SrHf4N6 (space group Cmcm)
functional: r2SCAN+rVV10
unit-cell volume (44 atoms): 569.8 Å³
volume per atom: 12.95 Å³

HgTl2PbBr4 (space group C2/m)
functional: PET-OMat-S (machine-learned potential)
unit-cell volume: 595.4 Å³
number of atoms in the cell: 16

La2YScO6 (space group P-6m2)
functional: HSE06 hybrid DFT
unit-cell volume: 195.1 Å³
number of formula units Z: 1
volume per atom: 19.51 Å³

As4Te5 (space group P21/m)
functional: HSE06+D3(BJ)
unit-cell volume: 537.4 Å³
number of atoms in the cell: 18
volume per atom: 29.85 Å³

Fe3Ga2Si4 (space group Cmcm)
functional: PET-OMat-S (machine-learned potential)
unit-cell volume: 454.1 Å³
number of formula units Z: 4

Hf2SiAs3 (space group P-4m2)
functional: r2SCAN meta-GGA
unit-cell volume (Z = 1): 108.6 Å³

ZrOsSi (space group P-62m)
functional: DFT (PBEsol)
unit-cell volume (Z = 3): 141.1 Å³
volume per atom: 15.68 Å³

SrCdB8O14 (space group Pmn21)
functional: r2SCAN meta-GGA
unit-cell volume (48 atoms): 394.6 Å³

La4Se3S3 (space group Pmc21)
functional: HSE06 hybrid DFT
unit-cell volume: 532.6 Å³
number of atoms in the cell: 20
volume per atom: 26.63 Å³

K2TlIn3Br6 (space group C2)
functional: DFT (PBEsol)
unit-cell volume: 834.7 Å³
number of formula units Z: 2

ordered BaZr0.5Ti0.5O3 (space group I4/mmm)
functional: r2SCAN meta-GGA
unit-cell volume (20 atoms): 275.2 Å³
volume per atom: 13.76 Å³

Au3InSb2 (space group I4/mmm)
functional: DFT (PBEsol)
unit-cell volume (12 atoms): 270.2 Å³

Sm2BiO2 (space group I4/mmm)
functional: r2SCAN meta-GGA
unit-cell volume (10 atoms): 214.9 Å³
volume per atom: 21.49 Å³

Na2ScPaS4 (space group P2/m)
functional: r2SCAN meta-GGA
unit-cell volume (Z = 1): 172.7 Å³
volume per atom: 21.59 Å³

Ni3Al (space group I4/mmm)
functional: HSE06 hybrid DFT
unit-cell volume: 88.01 Å³
number of atoms in the cell: 8
volume per atom: 11.00 Å³

MoN (space group P63/mmc)
functional: DFT (PBEsol)
unit-cell volume: 78.47 Å³
number of formula units Z: 4
volume per atom: 9.809 Å³

HfTiSi2 (space group Pmn21)
functional: PET-OMat-S (machine-learned potential)
unit-cell volume: 128.5 Å³
number of formula units Z: 2
volume per atom: 16.07 Å³

LuH2Cl (space group R-3m)
functional: rVV10
unit-cell volume (hexagonal axes, Z = 6): 327.3 Å³

SnSSe (space group I41md)
functional: DFT-LDA
unit-cell volume (Z = 8): 577.6 Å³
volume per atom: 24.07 Å³

ordered Sn0.125Si0.875 (space group R3m)
functional: GFN1-xTB (tight binding)
unit-cell volume (hexagonal axes): 553.0 Å³
number of atoms in the cell: 24
volume per atom: 23.04 Å³

ZrTi3N4 (space group R-3m)
functional: GFN1-xTB (tight binding)
unit-cell volume (hexagonal axes): 226.8 Å³
number of formula units Z: 3

AgCuHgPbSe4 (space group I-4)
functional: BEEF-vdW
unit-cell volume: 465.6 Å³
number of formula units Z: 2

Li3Cl2Br (space group I4/mmm)
functional: PET-OMat-S (machine-learned potential)
unit-cell volume: 220.8 Å³
number of atoms in the cell: 12

Ta3Ir2PdGaAlIn (space group Pm)
functional: PET-OMat-S (machine-learned potential)
unit-cell volume: 148.3 Å³
number of atoms in the cell: 9

Pd3Tl2Se2 (space group R-3m)
functional: r2SCAN+SOC
unit-cell volume (hexagonal axes, Z = 3): 443.3 Å³

Sn4S7Te (space group R3m)
functional: DFT (PBEsol)
unit-cell volume (hexagonal axes): 872.2 Å³
number of formula units Z: 3

BaGeF4 (space group P4/nmm)
functional: r2SCAN meta-GGA
unit-cell volume: 191.8 Å³
number of formula units Z: 2

CoPd (space group R-3m)
functional: DFT (PBE)
unit-cell volume (hexagonal axes, 6 atoms): 80.36 Å³
volume per atom: 13.39 Å³

Ta3Al5 (space group Pmmm)
functional: MACE-MPA-0 (machine-learned potential)
unit-cell volume: 130.0 Å³
number of formula units Z: 1

Na2MnSiO4(CO3) (space group P21/m)
functional: r2SCAN+U
unit-cell volume (Z = 2): 289.2 Å³

MnCoPd2Cu8 (space group I4mm)
functional: r2SCAN meta-GGA
unit-cell volume: 295.3 Å³
number of atoms in the cell: 24

Lu2CuAl3 (space group P3m1)
functional: MACE-MPA-0 (machine-learned potential)
unit-cell volume: 115.6 Å³
number of formula units Z: 1